First-principles data

[r2SCAN+rVV10] YLaSe2 in R3m, no. 160: E_form = -2.1 eV/atom
[PBEsol] Sc2CoGeSi in C2/m: E_form = -0.9 eV/atom
[r2SCAN] InAuAg2La4 in R-3m, no. 166: E_form = -0.5 eV/atom
[r2SCAN+rVV10] PbCd3O6H4F2 in P2/m, no. 10: E_form = -1.4 eV/atom
[r2SCAN+rVV10] RhCs3Cl7 in P4/mbm, no. 127: E_form = -1.7 eV/atom
[rMS-RPBEl] RbZnP in P63/mmc: E_form = -0.4 eV/atom
[r2SCAN] Ga2Au3Ba in Cmcm, no. 63: E_form = -0.6 eV/atom
[PET-OMat-S (machine-learned potential)] Hf2SnV2Se10 in P-3m1 (remark: doubtful: it includes the strain energy of another functional's geometry): E_form = -0.8 eV/atom
[r2SCAN] barium nitridoborate (Ba3B2N4) in Immm, no. 71: E_form = -1.2 eV/atom
[r2SCAN] Zr5Sc5N4 in P-3m1, no. 164: E_form = -1.2 eV/atom
[MS2] Ca2Au2PSb in P3m1 (remark: doubtful: it includes the strain energy of another functional's geometry): E_form = -0.8 eV/atom
[N12] Sn3Si2 in R3m: E_form = 0.2 eV/atom
[r2SCAN] AuPd3Ba3 in C2/m, no. 12: E_form = -0.6 eV/atom
[r2SCAN] Ga2Ir2La in P4/nmm, no. 129: E_form = -0.8 eV/atom
[r2SCAN+U] Ni0.875Ge0.125O in Fm-3m, random alloy: E_form = -1.1 eV/atom
[r2SCAN] PbBa2SbO6 in C2/m, no. 12: E_form = -2.2 eV/atom